Computed values

- Pd3Pb4 (R-3m): PET-MAD-S 1.6 (machine-learned potential) cell volume V (hexagonal axes) 497.3 Å³, number of atoms in the cell 21
- Ag2WO4 (P31m): DFT (r2SCAN) cell volume V (7 atoms) 93.59 Å³
- Ru2ZrN3 (P-3m1): DFT-PBE cell volume V 133.5 Å³, number of formula units Z 2
- CoNi3Cu2 (P2/m): MACE-MPA-0 (machine-learned potential) cell volume V 67.57 Å³, number of formula units Z 1
- NbIr3PdAl (C2/m): DFT (r2SCAN) cell volume V (Z = 8) 705.6 Å³
- KNaSe (P4/nmm): MACE-MPA-0 (machine-learned potential) cell volume V (Z = 2) 177.1 Å³
- Bi2Sb2S3 (R-3m): r²SCAN+D3(BJ) cell volume V (hexagonal axes, 21 atoms) 580.2 Å³, volume per atom 27.63 Å³
- Er2FeCo2 (Immm): DFT (r2SCAN) cell volume V (Z = 2) 173.3 Å³, volume per atom 17.33 Å³
- Ag2CuBr6 (P21/c): r²SCAN+rVV10 cell volume V (18 atoms) 478.8 Å³, volume per atom 26.60 Å³
- InB2N2P (P3m1): r²SCAN+D3(BJ) cell volume V 60.80 Å³, number of formula units Z 1, volume per atom 10.13 Å³
- LaCoOs3B4 (P-1): DFT (r2SCAN) cell volume V 223.0 Å³, number of atoms in the cell 18
- rock-salt tantalum carbide (Fm-3m): PET-OMat-S (machine-learned potential) cell volume V 89.77 Å³, number of atoms in the cell 8
- Hf2TiSnS8 (P2/m): PBE+D3(BJ) cell volume V 253.4 Å³, number of atoms in the cell 12
- Pt3Cu2Zn (P-3m1): DFT (r2SCAN) cell volume V 81.54 Å³, number of atoms in the cell 6
- TaTiCN (R3m): DFT-PBE cell volume V (hexagonal axes, 12 atoms) 126.5 Å³, volume per atom 10.54 Å³
- strontium magnesium tungstate (Sr2MgWO6) (C2/m): DFT (r2SCAN) cell volume V 247.4 Å³, number of atoms in the cell 20
- Pb2TeBr2 (R-3m): rVV10 cell volume V (hexagonal axes, Z = 3) 534.0 Å³
- PuFeC2 (Amm2): DFT (r2SCAN) cell volume V 100.7 Å³, number of atoms in the cell 8, volume per atom 12.59 Å³
- ordered Al0.5In0.5P0.75As0.25 (P3m1): DFT (LDA) cell volume V 183.8 Å³, number of atoms in the cell 8
- BaCuTeF (P4/nmm): DFT-PBEsol cell volume V (8 atoms) 176.3 Å³
- Hg4S2SeTe (Amm2): hybrid DFT (HSE06) cell volume V (16 atoms) 465.6 Å³
- Zr2GeTe (P63/mmc): DFT (r2SCAN) cell volume V (Z = 2) 189.5 Å³, volume per atom 23.69 Å³
- SnGe2Te3 (Immm): DFT-PBEsol cell volume V (Z = 2) 329.1 Å³
- metacinnabar (mercury sulfide): DFT-PBEsol cell volume V (8 atoms) 204.2 Å³